First-principles data

NaCsS in P4/nmm, tetragonal by DFT (LDA) -> unit-cell volume (6 atoms) 165.7 Å³
CrTi2Hf3N6 in Pm, monoclinic by PET-OMat-S (machine-learned potential) -> unit-cell volume 127.0 Å³, number of atoms in the cell 12, volume per atom 10.58 Å³
Fe2CoNiB4 in Pm by revTPSS -> unit cell volume (Z = 2) 122.8 Å³, volume per atom 7.673 Å³
ScAgTe2 in P-4m2 by rev-vdW-DF2 -> unit cell volume (Z = 1) 124.0 Å³
GaIn3Se4 in Pm, monoclinic by PBE+D3(BJ) -> unit-cell volume (8 atoms) 224.0 Å³
Na2SiOS2 in Cmc21, orthorhombic by DFT-r2SCAN -> unit cell volume (24 atoms) 485.0 Å³
AlGa2In2Sb5 in R3m, rhombohedral by DFT-PBE -> unit cell volume (hexagonal axes) 978.8 Å³, number of formula units Z 3, volume per atom 32.63 Å³
Ga4NiPd2Ca in R-3m, rhombohedral by DFT-r2SCAN -> unit-cell volume (hexagonal axes) 408.3 Å³, number of formula units Z 3